Simulation summary

1. monoclinic Sr₃W₂O₉ in C2/c, No. 15, (102̄) face, terminated by O over O and O: r²SCAN O surface-atom displacement along the outward normal, referenced to the slab center 0.22 Å
2. cubic Sr(NO₃)₂ (strontium nitrate) in Pa3̄, No. 205, (111) face, terminated by 3 O over 3 O and 3 N: r²SCAN O surface-atom displacement along the outward normal, referenced to the slab center -0.17 Å
3. orthorhombic SrGeOSe₂ in P2₁2₁2₁, No. 19, (011) face, terminated by Sr over Se: r²SCAN Sr surface-atom displacement along the outward normal, referenced to the slab center -0.30 Å
4. rhombohedral KCeS₂ in R3̄m, No. 166, (101̄1) face, terminated by half a plane of K over S: r²SCAN+rVV10 K surface-atom displacement along the outward normal, referenced to the slab center -0.05 Å
5. MgSn5Te6 in C2/m, (131) surface, ending in Te over MgSn5Te4: r²SCAN+rVV10 Te surface-atom displacement along the outward normal, referenced to the slab center -0.10 Å
6. cubic K₂MnF₆ (potassium hexafluoromanganate(IV)) in Fm3̄m, No. 225, (331) face, terminated by half a plane of F over half a plane of KF, half a plane of Mn, half a plane of KF, 2 F, half a plane of F and KF: r²SCAN+U F surface-atom displacement along the outward normal, referenced to the slab center -0.08 Å
7. Ca2Fe2Ge2C in C2/m, (20-1) surface, ending in Ge over Fe: r²SCAN Ge surface-atom displacement along the outward normal, referenced to the slab center 0.04 Å
8. Sr3Hf2O7 in Ccce, (001) surface, ending in 2 O over Sr3Hf2O3: r²SCAN O surface-atom displacement along the outward normal, referenced to the slab center -0.17 Å